DFT results

Sc3LaAl8 [P3m1] by GGA-PBEsol -> volume 18.9 Å³/atom
cubic yttria, B-on-Y substitution (B_Y), site 8a at 0 0 0 by HSE -> emission width at 300 K (electron capture at charge +1) 0.69 eV
Ni2PdCuSn4 [P-3m1] by GGA-PBEsol -> formation energy -0.30 eV/atom
CdZn3W4O16 [P2] by PET-OMAD-S+D3(BJ) (machine-learned potential) -> lowest optical phonon at the zone centre (negative if imaginary) 68.69 cm⁻¹
spinel magnesium scandium sulfide, (311) surface by r2SCAN+rVV10 -> surface energy 0.94 J/m2
Ba2MgAl3Sn4 [P-4m2] by r²SCAN -> calculated band gap with spin-orbit coupling 0.00 eV
H2Te (tellane) [P21/m] by r2SCAN+rVV10 -> sunlight absorbed by an opaque piece 41 %, width of hyperbolic range 5.77 eV, mean interband ε2 from 800 to 2500 nm 8.4
ZrRhIn2 [I4/mmm] by r²SCAN -> colour CIELAB (L*) 80, colour CIELAB (a*) 0.00, colour CIELAB (b*) 1, colour CIELAB (C*) 1
zinc blende beryllium selenide [F-43m] by r²SCAN -> electron Frohlich coupling 0.387, electron polaron binding 28 meV, electron polaron mass 0.38 m_e, hole Frohlich coupling 0.504, hole polaron binding 36 meV, hole polaron mass 0.66 m_e
Ra3Sc2S6 [I4/mmm] by r2SCAN+rVV10 -> mean Bader basin volume (Ra) 31.0 Å³, mean Bader basin volume (Sc) 11.1 Å³, mean Bader basin volume (S) 33.4 Å³
C10H8CdClN3O2 [P-1] by r2SCAN+rVV10 -> elastic constant (C24) -0.1 GPa, elastic constant (C25) -0.8 GPa, elastic constant (C26) -4.3 GPa, elastic constant (C34) 0.9 GPa, elastic constant (C35) 2.0 GPa, elastic constant (C36) -1.0 GPa
CdAsP [I212121] by r²SCAN -> vibrational free energy (50 K) 33 meV/atom, vibrational free energy (100 K) 28 meV/atom, vibrational free energy (200 K) 8 meV/atom, vibrational free energy (298 K) -24 meV/atom, vibrational free energy (600 K) -161 meV/atom, vibrational free energy (1000 K) -402 meV/atom
Mg5MnSe6 [C2/m] by r²SCAN -> highest phonon frequency 321 cm-1, highest longitudinal phonon frequency at gamma 319 cm-1, mean phonon frequency 160 cm-1, Debye temperature of the mean phonon frequency 306 K, widest phonon gap 0 cm-1, zero point energy 29.7 meV/atom
BiSiTe3 [R-3], at 600 K by r2SCAN+rVV10 -> median speed (heat carriers along the worst direction) 0.85 km/s, median lifetime (heat carriers along the worst direction) 28 ps
Rh5Ni [P4/mmm], -1% uniaxial strain along [001] by AM05 -> density of states within about 0.2 eV of the Fermi level 1.424 states/eV per atom, energy relative to the unstrained cell 1.057 meV/atom, uniaxial stress, positive in tension -2.667 GPa
FeNiRh [Imm2] by r²SCAN -> colour CIELAB (L*) 82, colour CIELAB (a*) 1, colour CIELAB (b*) 0.00, colour CIELAB (C*) 1
BaZn(SeO4)2 [R-3] by HSE -> electronic permittivity 3.02, refractive index 1.74, birefringence 0.046, reflectance below the gap 0.073, electronic polarisability 15.9 Å³ per formula unit
ilmenite-type LiAsO3 [R-3], at 300 K by r²SCAN -> lattice thermal conductivity 21 W/(m K), isotopically pure lattice thermal conductivity 22 W/(m K), lattice thermal conductivity in 100 nm grains 13 W/(m K), lattice thermal diffusivity 7.2 mm²/s, isochoric heat capacity 3.00 MJ/(m³ K), heat capacity weighted anharmonic linewidth percent of frequency 1.5
Fe3AlO6 [Ia-3] by r2SCAN+U -> magnetic moment 0.00 μB/atom
HfTi2Mn8Zn [Cm] by r²SCAN -> density 7.31 g/cm³, cohesive energy 3.65 eV/atom, states at Fermi level 0.65 per eV per atom
MgAu2Ga [Fm-3m] by r²SCAN (remark: doubtful) -> mean Fermi velocity 11.98 10⁵ m/s
CaRuNiGa2 [I-4m2] by r²SCAN -> density of states within about 0.2 eV of the Fermi level 0.278 states/eV per atom, Drude plasma energy (mean over directions) 2.717 eV, Drude plasma energy (in the basal plane) 3.245 eV, resistivity times mean free path, ρλ (mean over directions) 31.90 10⁻¹⁶ Ω m², resistivity times mean free path, ρλ (in the basal plane) 22.78 10⁻¹⁶ Ω m²
KTl2F7 [Cmmm] by r²SCAN -> elastic constant (C44) 0.2 GPa, elastic constant (C55) 8.9 GPa, elastic constant (C66) 18.0 GPa
Cu3Ge (copper germanide) [Pm-3m], (110) surface by r²SCAN -> work function 4.68 eV [experimental value: Cu3Ge (Pmmn): work function = 4.47 eV (epitaxial film on sapphire, average value, Kelvin probe force microscopy)]
CdMg3SeTe3 [P3m1] by GGA-PBEsol -> lowest optical phonon at the zone centre (negative if imaginary) 25.66 cm⁻¹, mean electronic relative permittivity 6.117, long-wavelength refractive index (mean over directions) 2.473
Sr2Ag6Al3Ga [P-6m2] by r²SCAN -> density 6.512 g/cm³, mean distance to the nearest neighbour 2.813 Å, lattice constant a 5.789 Å, lattice constant c 8.551 Å, mean distance from Ga to its 6 nearest neighbours 2.723 Å, mean distance from Al to its 6 nearest neighbours 2.710 Å
Sn7SiC4 [P3m1] by r²SCAN -> density of states within about 0.4 eV of the Fermi level 0.266 states/eV per atom
C22H14N2 [P-1] by r2SCAN+rVV10 -> bulk over shear modulus 2.29, longitudinal sound speed 3.96 km/s, transverse sound speed 2.08 km/s, mean sound speed 2.32 km/s, Debye temperature 316 K, minimum lattice thermal conductivity 0.94 W/(m K)
SrZrSi2O7 [C2] by r²SCAN -> powder d 1.46 pm/V, largest d with pump and harmonic polarised alike 2.03 pm/V, Miller ratio 0.139 pm/V
V11W2 [R-3m] by r²SCAN -> states at the Fermi level 0.59 per eV per atom
KWO(P2O7) [P21/c] by HSE -> sizes of the largest moments within atomic spheres (W) 0.34 μB
MgCdSnCl6 [P-31c] by r2SCAN+rVV10 -> calculated least direct gap with spin-orbit coupling 3.38 eV